Computed values

Fe4Pd5Ag (P4/mmm, No. 123) by r2SCAN meta-GGA -> color coordinate L* 81, a* value 1, b* 3, chroma in the CIE L*a*b* colour space 3
NaLuO2 (P6_3/mmc, No. 194), +2% uniaxial strain parallel to [1-100] by DFT (PBEsol) -> E_strain 3.593 meV/atom, σ (uniaxial, tension positive) 4.346 GPa
KPtH2Cl8 (P-1) by r²SCAN+rVV10 shifted to the HSE06 gap -> long-wavelength index of refraction 2.09, electronic contribution to the dielectric constant 4.38, birefringence Δn at long wavelengths 0.339, birefringence Δn at 589 nm 0.722, direct optical absorption onset E_onset at 1 μm⁻¹ 1.62 eV
CsNiScS3 (P2_1/m, No. 11) by r²SCAN+rVV10 -> DOS at the Fermi level 0.25 per eV per atom
BiRuO4 (Pc, No. 7) by r2SCAN meta-GGA -> bismuth electric field gradient (V_zz) 31.8 ×10²¹ V/m², Bi-site field-gradient asymmetry parameter 0.17, Bi NQCC (absolute value) 325 MHz, position of the highest-frequency peak in the bismuth NQR spectrum 54.0 MHz, ruthenium electric field gradient (V_zz) -11.6 ×10²¹ V/m², Ru-site field-gradient asymmetry parameter 0.03
TaMo4 (I4/m), +3.6% biaxial strain in the (001) plane by r²SCAN+SOC -> V/N 16.8 Å³/atom
Cu5Au2Zn5 (C2/m) by r2SCAN meta-GGA -> average Bader volume of Cu 12.4 Å³, average Bader volume of Au 19.6 Å³, average Bader volume of Zn 12.0 Å³
Hf2ZrS4Te2 (P3m1, No. 156) by PET-OMat-S (machine-learned potential) (remark: doubtful: it includes the strain energy of another functional's geometry) -> ΔE_f -1.32 eV atom⁻¹
Pd7Pt (Fm-3m) by r2SCAN meta-GGA -> net magnetic moment μ 0.37 μ_B/atom
YBi (Pm-3m, No. 221), constrained to the ScBi lattice by rMS-RPBEl -> density of states N(E) averaged over approximately E_F ± 0.2 eV 1.062 states/eV per atom
SbPO4 (P2_1/m, No. 11), free carriers (electrons) by HSE06 with spin–orbit coupling -> (PF/τ)_max (300 K) 15 ×10¹⁰ W/(m K² s), (PF/τ)_max (600 K) 35 ×10¹⁰ W/(m K² s), (PF/τ)_max (900 K) 47 ×10¹⁰ W/(m K² s)
GeAt4O12 (P-1) by r2SCAN meta-GGA -> ΔE_hull 58 meV/atom, mass per unit volume 7.41 g/cm³, formation energy per atom including spin-orbit coupling -0.405 eV atom⁻¹
As3GaN4 (P-4m2, No. 115) by rev-vdW-DF2 (remark: doubtful) -> density of states N(E) averaged over approximately E_F ± 0.2 eV 0.315 states/eV per atom
BaAuSF (Cmme, No. 67) by r2SCAN meta-GGA -> electron Fröhlich coupling constant 2.20, polaron binding energy E_pol (electron) 61 meV, electron polaron effective mass 0.97 m₀, Fröhlich polaron coupling constant for holes 2.03, binding energy of the hole polaron 56 meV, hole-polaron mass m_pol 0.75 m₀
CuAu-I ordered InGaAs2 (P-4m2, No. 115), nearest-neighbor Vac_As–S_As pair, ordered arrangement of the alloy atoms by HSE06 hybrid DFT -> metastable transition level ε(+1/0) measured from the VBM 0.50 eV, metastable transition level ε(+1/0) measured down from the CBM 0.13 eV
Cu2MgO4 (I4_1/a, No. 88), Cu_Mg by r²SCAN with HSE06 band edges -> transition level ε(+3/+1) measured from the VBM 0.16 eV, transition level ε(+3/+1) measured down from the CBM 1.96 eV